{"compound": "Y4AuGa3", "space_group": "Pmm2", "method": "r2SCAN", "interband ε2 (0.5 eV)": 60, "interband ε2 (0.75 eV)": 38, "interband ε2 (1 eV)": 36, "interband ε2 (1.25 eV)": 26, "interband ε2 (1.5 eV)": 18, "interband ε2 (2 eV)": 13}
{"compound": "CaMoB4", "space_group": "P6/mmm", "method": "r2SCAN", "interband ε2 (0.5 eV)": 44, "interband ε2 (0.75 eV)": 41, "interband ε2 (1 eV)": 33, "interband ε2 (1.25 eV)": 26, "interband ε2 (1.5 eV)": 18, "interband ε2 (2 eV)": 13}
{"compound": "Cu2 Hf3 Zn9", "space_group": "Immm", "method": "r2SCAN", "interband ε2 (0.5 eV)": 87, "interband ε2 (0.75 eV)": 49, "interband ε2 (1 eV)": 36, "interband ε2 (1.25 eV)": 31, "interband ε2 (1.5 eV)": 22, "interband ε2 (2 eV)": 15}
{"compound": "Sc4SiAsSe2", "space_group": "P2/m", "method": "r2SCAN", "interband ε2 (0.5 eV)": 0.94, "interband ε2 (0.75 eV)": 1.9, "interband ε2 (1 eV)": 4.2, "interband ε2 (1.25 eV)": 8.1, "interband ε2 (1.5 eV)": 10, "interband ε2 (2 eV)": 13}
{"compound": "Pb6 Se5", "space_group": "C2/m", "method": "r²SCAN+rVV10", "interband ε2 (3 eV)": 25, "interband ε2 (5 eV)": 4.7}
{"compound": "Cu1 Y1 Zn3", "space_group": "Cmcm", "method": "r2SCAN", "interband ε2 (3 eV)": 6.7, "interband ε2 (5 eV)": 6.7}
{"compound": "Au8 Pd1 Y2", "space_group": "Immm", "method": "r2SCAN", "interband ε2 (0.5 eV)": 65, "interband ε2 (0.75 eV)": 45, "interband ε2 (1 eV)": 27, "interband ε2 (1.25 eV)": 19, "interband ε2 (1.5 eV)": 18, "interband ε2 (2 eV)": 17}
{"compound": "Al2 Hf1 Nb1", "space_group": "P4/mmm", "method": "r2SCAN", "interband ε2 (3 eV)": 15, "interband ε2 (5 eV)": 10}
{"compound": "TaTe2 (tantalum ditelluride)", "space_group": "Pnma", "method": "r²SCAN+rVV10", "interband ε2 (0.5 eV)": 30, "interband ε2 (0.75 eV)": 26, "interband ε2 (1 eV)": 20, "interband ε2 (1.25 eV)": 13, "interband ε2 (1.5 eV)": 11, "interband ε2 (2 eV)": 9.3}
{"compound": "Ba2 Pd3 Sb4 Sc1", "space_group": "P-4m2", "method": "r²SCAN+rVV10", "interband ε2 (3 eV)": 11, "interband ε2 (5 eV)": 7.7}
{"compound": "Sn6AsTe3Se2", "space_group": "C2/m", "method": "r²SCAN+rVV10", "interband ε2 (0.5 eV)": 15, "interband ε2 (0.75 eV)": 5.3, "interband ε2 (1 eV)": 10, "interband ε2 (1.25 eV)": 30, "interband ε2 (1.5 eV)": 56, "interband ε2 (2 eV)": 48}
{"compound": "hexagonal Mn5Si3", "space_group": "P63/mcm", "method": "r2SCAN", "interband ε2 (3 eV)": 12, "interband ε2 (5 eV)": 7.9}
{"compound": "Ca1 Rh2 Y2", "space_group": "P4/mbm", "method": "r2SCAN", "interband ε2 (3 eV)": 13, "interband ε2 (5 eV)": 5.8}
{"compound": "Ir1 Pt1 Ti2", "space_group": "Cmmm", "method": "r2SCAN", "interband ε2 (3 eV)": 20, "interband ε2 (5 eV)": 12}
{"compound": "Nb4 O3 Zr9", "space_group": "P63/mmc", "method": "r2SCAN", "interband ε2 (0.5 eV)": 83, "interband ε2 (0.75 eV)": 61, "interband ε2 (1 eV)": 46, "interband ε2 (1.25 eV)": 34, "interband ε2 (1.5 eV)": 34, "interband ε2 (2 eV)": 26}
{"compound": "Cu2 Pd3 Rh1", "space_group": "P4/mmm", "method": "r2SCAN", "interband ε2 (0.5 eV)": 96, "interband ε2 (0.75 eV)": 72, "interband ε2 (1 eV)": 52, "interband ε2 (1.25 eV)": 39, "interband ε2 (1.5 eV)": 28, "interband ε2 (2 eV)": 20}